DFT results

r2SCAN+rVV10 gives Ga<sub>2</sub>Sn<sub>2</sub>O<sub>7</sub>(N<sub>2</sub>O) in P2<sub>1</sub> a volume of the conventional unit cell of 333.8 Å³ and a number of formula units Z of 2.
PET-MAD-S 1.6+D3(BJ) (machine-learned potential) predicts that calcium astatide in P-3m1 has a volume of the conventional unit cell of 125.8 Å³ and a number of atoms in the cell of 3.
PET-OMat-S (machine-learned potential) gives Zr<sub>2</sub>Ti<sub>2</sub>Hf<sub>3</sub>Si<sub>5</sub> in C2 a volume of the conventional unit cell of 424.1 Å³ and a number of atoms in the cell of 24.
SevenNet-l3i5 (machine-learned potential) predicts that SrCaTa<sub>2</sub>O<sub>6</sub> in Imm2 has a volume of the conventional unit cell of 259.6 Å³ and a number of formula units Z of 2.
r2SCAN meta-GGA predicts that TaSi in Cmmm has a volume of the conventional unit cell (Z = 2) of 62.31 Å³ and a volume per atom of 15.58 Å³.
r2SCAN meta-GGA gives AlNbO4 in F-43m a volume of the conventional unit cell (Z = 4) of 566.3 Å³ and a volume per atom of 23.60 Å³.
DFT-LDA gives Ta3NbRh4 in I4/mmm a volume of the conventional unit cell of 240.7 Å³ and a number of atoms in the cell of 16.
AM05 predicts that Ca<sub>3</sub>ZnAl<sub>3</sub>Ge<sub>2</sub> in P-62m has a volume of the conventional unit cell (9 atoms) of 183.5 Å³ and a volume per atom of 20.39 Å³.